Computed values

Crystal; Symmetry; Case; Functional; Remark; Result
O6 Rh1 Ru1 Ta1; P4_2nm; -; r²SCAN; -; "formation energy relative to the convex hull 25 meV per atom; cohesive energy 5.92 eV per atom; calculated density 8.08 g/cm3; formation enthalpy with spin-orbit coupling -1.837 eV per atom"
Ga1 In2 Se4; I-42m; -; r2SCAN+rVV10; -; "L* value 53; a* -1; CIELAB b* -6; C* value in CIELAB color space 6"
YTaN2; R-3m; -; r²SCAN; -; "total DOS at the Fermi energy calculated with SOC 0.32 per eV per atom; E_coh with spin-orbit coupling 6.84 eV per atom"
C12H10Cl2HgN2O4; P-1; -; HSE06+D3; doubtful; hole effective mass mh* harmonically averaged over directions 2.610 m0
1T-HfSe2; -; -0.8% uniaxial strain along [11-20]; rev-vdW-DF2; -; wavenumber of the lowest-lying optical phonon at the Brillouin zone centre (negative if imaginary) 93.23 cm-1
Al1 B4 Lu1; Pbam; -; r²SCAN; -; "smallest boron–boron separation d_min 1.71 Å; distance between the nearest aluminum and boron atoms 2.26 Å; distance between the nearest lutetium and boron atoms 2.58 Å"
Nb1 O2; I4_1/a; at 300 K; r²SCAN; -; "phonon thermal conductivity 8.6 W m-1 K-1; lattice thermal conductivity κ_pure of isotopically pure material 8.6 W m-1 K-1; κ_lat (grain size 100 nm) 5.8 W m-1 K-1; lattice component of thermal diffusivity 3.2 mm²/s; CV 2.70 MJ/(m³ K); mode-heat-capacity-weighted average anharmonic linewidth as a percentage of frequency 1.8"
Rb2NaCoF6; Immm; -; GW (G₀W₀@r2SCAN); -; "calculated minimum direct band gap 4.22 eV; calculated band gap with SOC 4.21 eV; quasiparticle weight at the valence band maximum 0.70; renormalisation factor Z at the conduction-band minimum 0.70"
Ca2Au3Al4Ge; P-4m2; -; r²SCAN; -; "real part of the relative permittivity at 633 nm -7.9; ε″(633 nm) 13"
TiNb3Fe8; R3m; -; r2SCAN with spin–orbit coupling; -; "magnetocrystalline anisotropy energy -0.012 meV per magnetic atom; spin magnetisation 1.17 T"
ZrPtS3Se; Pm; -; vdW-DF-cx; -; atomic volume 20.8 A^3/atom
CuSiO3; Cmcm; -; r2SCAN+U; -; "calculated density 4.03 g/cm3; formation energy with respect to competing phases 23 meV per atom"
Mg1 Zr2; I4/mmm; -; r2SCAN+SOC; doubtful: it includes the strain energy of another functional's geometry; formation energy -0.01 eV per atom
Ba5 N1 O18 Re3; P6_3cm; -; r2SCAN shifted to the HSE06 gap; -; "ordinary refractive index at 589 nm 2.06; real part of the refractive index for E ∥ c at 589 nm 1.95"
Cu4 Er1 Pd1; F-43m; -; r²SCAN; -; atomic volume 14.1 A^3/atom
TiCoCu; Cmcm; -; r2SCAN with spin–orbit coupling; -; "Ti orbital magnetic moment (spin quantization axis along a) -0.008 Bohr magnetons; Ti orbital magnetic moment (spin quantization axis along c) -0.006 Bohr magnetons"
YI3(0001)/LaVO4(001) junction; -; -; r2SCAN+rVV10 with HSE06 band edges; -; "ΔEv (YI3 relative to LaVO4) 1.57 eV; ΔEc (YI3 relative to LaVO4) -0.17 eV"
Y3Ga4Si2; C2/m; -; r²SCAN; -; "imaginary dielectric function ε2 (interband only) at 3 eV 13; imaginary dielectric function ε2 (interband only) at 5 eV 9.6"
NaCl-type PuTe (110); -; 6.5 Å film; mBEEF; -; vacuum work function 3.12 eV
Al2 Mg3; P4_132; -; r²SCAN; -; "principal EFG component Vzz at the Mg site 0.57 ×10²¹ V/m²; EFG asymmetry (Mg) 0.24; magnitude of CQ(Mg) 2.74 MHz; max. NQR freq. (Mg) 0.813 MHz; principal EFG component Vzz at the Al site 0.16 ×10²¹ V/m²; EFG asymmetry (Al) 0.00"
ScRhF6; R-3; -; r²SCAN; -; bulk modulus B 27 GPa
C3 Nb2 Ta1 W3; P3m1; -; GGA-PBEsol; -; atomic volume 13.0 A^3/atom
Fe3 Ni2 Pd1; Cmmm; -; r²SCAN; -; "L* value 83; a* 0.00; CIELAB b* 5; C* value in CIELAB color space 5"
F4 Ni1 Sr1; -; (010) slab, about 7 Å thick (on the ordered crystal's own axes), with H for the outermost F; HSE; -; calculated E_gap 3.91 eV
Y2Ir2Si; C2/c; -; r²SCAN; -; average imaginary part of the interband relative permittivity (800–2500 nm) 34
Cl3 In1 Mg1; Pm-3m; -; r²SCAN; -; "relative permittivity εr (electronic contribution, averaged over directions) 3.803; n∞ (orientational average) 1.950; signed birefringence (nε − nω) 0.000"
Pd1 Rh1 Ti1 Zn1; I-4m2; -; r²SCAN; -; "elastic constant C11 253 GPa; elastic constant C12 156 GPa; elastic constant C13 163 GPa; elastic constant C33 253 GPa; elastic constant C44 98.4 GPa; elastic constant C66 124 GPa"
Ba1 Mg2 Sb2; P-3m1; K-for-Ba substitution (KBa); HSE; -; "(0/−1) CTL above the VBM 0.03 eV; (0/−1) CTL below the CBM 1.33 eV"
Sr3Mg2Sn4; C2/m; -; r²SCAN; -; "plasma energy 2.21 eV; rms Fermi velocity ⟨v_F²⟩^(1/2) 5.18 ×10⁵ m/s; ρλ 54.3 ×10⁻¹⁶ Ω m²; min. plasma freq. 1.54 eV; largest principal value of ωp 2.64 eV; ρ × λ (best axis) 40.9 ×10⁻¹⁶ Ω m²"
Al3 Hf3 Ti2; P6_3/mcm; -; r²SCAN; -; magnetic moment per atom 0.00 Bohr magnetons per atom
Cl6 K1 Np1 V1; P-31c; -; r2SCAN+U; -; Js 0.30 T
half-Heusler GdPdBi; -; -; BEEF-vdW; in its own antiferromagnetic order; magnetic moment per atom 0.00 Bohr magnetons per atom